NaPd₆Th (space group P4/mmm, tetragonal) was studied in r2SCAN meta-GGA, where its conventional cell volume (8 atoms) equals 137.1 Å³.

HfI₂O (space group Cm, monoclinic) was studied in MACE-MPA-0+D3(BJ) (machine-learned potential), where its cell volume equals 185.3 Å³ and its number of atoms in the cell equals 8.

FeLa₃O₆ (space group Cmc2₁, orthorhombic) was studied in r²SCAN+U, where its conventional cell volume (Z = 4) equals 635.6 Å³.

Mg₃N₆SiSn₂ (space group P31m, trigonal) was studied in PBE+D3, where its volume of the conventional unit cell equals 158.6 Å³ and its number of formula units Z equals 1.

Within r2SCAN meta-GGA, cristobalite-type phosphorus oxynitride (space group I2₁2₁2₁, orthorhombic) is found to have a unit-cell volume (12 atoms) of 149.0 Å³ and a volume per atom of 12.42 Å³.

Within PET-MAD-S 1.6 (machine-learned potential), AgBa₂Sb (space group Fm3̄m, cubic) is found to have a volume of the unit cell (16 atoms) of 579.2 Å³ and a volume per atom of 36.20 Å³.

Within r2SCAN meta-GGA, CeMgNi4 (space group F-43m) is found to have a unit cell volume of 337.4 Å³ and a number of formula units Z of 4.

AgSbSn (space group Pmc2₁, orthorhombic) was studied in DFT (PBEsol), where its volume of the conventional unit cell equals 143.1 Å³ and its number of atoms in the cell equals 6.

Co₂F₅OSb (space group P1̄, triclinic) was studied in r²SCAN+U, where its unit cell volume (Z = 2) equals 228.4 Å³.

BiFSrZn (space group P4/nmm, tetragonal) was studied in HSE06 hybrid DFT, where its unit cell volume equals 184.7 Å³, its number of formula units Z equals 2 and its volume per atom equals 23.09 Å³.

Cr3Hf2Ta3C8 (space group P2/m) was studied in PET-OMat-S (machine-learned potential), where its cell volume equals 170.5 Å³ and its number of formula units Z equals 1.

Within r2SCAN meta-GGA, C₄OZr₅ (space group R3̄m, rhombohedral) is found to have a unit cell volume (hexagonal axes) of 388.5 Å³ and a number of formula units Z of 3.

LaFe2P2 (space group I4/mmm) was studied in DFT (PBE), where its volume of the conventional unit cell equals 159.1 Å³ and its number of atoms in the cell equals 10.

Within r2SCAN meta-GGA, Mg₂NbNi₃Sb₃ (space group Imm2, orthorhombic) is found to have a cell volume V (18 atoms) of 324.7 Å³.

Within r2SCAN meta-GGA, Cd₅S₂Se₃ (space group R3̄m, rhombohedral) is found to have a unit cell volume (hexagonal axes) of 656.2 Å³, a number of formula units Z of 3 and a volume per atom of 21.87 Å³.

Ti2NiAl3 (space group R-3m) was studied in MACE-MPA-0 (machine-learned potential), where its volume of the conventional unit cell (hexagonal axes, Z = 3) equals 266.5 Å³ and its volume per atom equals 14.81 Å³.

Co₃N₄Ti₂Y (space group R3̄m, rhombohedral) was studied in r2SCAN meta-GGA, where its conventional cell volume (hexagonal axes, 30 atoms) equals 345.3 Å³ and its volume per atom equals 11.51 Å³.

AlLiO₆Sn₂ (space group P4/mmm, tetragonal) was studied in r2SCAN meta-GGA, where its volume of the unit cell (Z = 1) equals 123.9 Å³ and its volume per atom equals 12.39 Å³.

Within revPBE, BaZn (space group Pm3̄m, cubic) is found to have a unit-cell volume of 71.09 Å³ and a number of formula units Z of 1.

Within r2SCAN meta-GGA, HfMg₄S₈Ti (space group P222₁, orthorhombic) is found to have a unit cell volume of 581.9 Å³ and a number of atoms in the cell of 28.

Within r2SCAN meta-GGA, S₂TeZn₃ (space group Cc, monoclinic) is found to have a unit cell volume (Z = 4) of 534.7 Å³.

Within HSE06 hybrid DFT, CdNb₂O₈Tl₄ (space group C2, monoclinic) is found to have a unit cell volume (Z = 2) of 666.0 Å³.

Cu₂S₄SnTl₂ (space group Ibam, orthorhombic) was studied in LAK, where its volume of the unit cell equals 889.9 Å³, its number of atoms in the cell equals 36 and its volume per atom equals 24.72 Å³.

Within r2SCAN meta-GGA, B₂BaO₅Sr (space group P1̄, triclinic) is found to have a cell volume V of 264.6 Å³ and a number of atoms in the cell of 18.

CNbV (space group P3m1, trigonal) was studied in DFT-LDA, where its unit cell volume (3 atoms) equals 36.08 Å³ and its volume per atom equals 12.03 Å³.

Within r²SCAN+rVV10, PbSe6Br2 (space group C2/m) is found to have a unit cell volume of 549.2 Å³ and a number of formula units Z of 2.

Ga₃HfLu₂N₃Ti₃ (space group Cm, monoclinic) was studied in r2SCAN meta-GGA, where its unit cell volume (48 atoms) equals 700.3 Å³.

Within PET-OMAD-S (machine-learned potential), wurtzite CdTe (space group P63mc) is found to have a unit cell volume of 137.1 Å³ and a number of formula units Z of 2.

Within HSE06 hybrid DFT, L21 Co₂FeSn is found to have a unit-cell volume (16 atoms) of 214.3 Å³.

MgPb₃SSeTe₂ (space group P1, triclinic) was studied in MACE-MPA-0 (machine-learned potential), where its unit cell volume equals 242.5 Å³ and its number of formula units Z equals 1.

Within r²SCAN+U, Ga3TiO6 (space group C2/m) is found to have a unit-cell volume (Z = 8) of 859.2 Å³.

CuSnO2 (space group P4mm) was studied in PBE+D3(BJ), where its unit-cell volume (Z = 1) equals 60.45 Å³.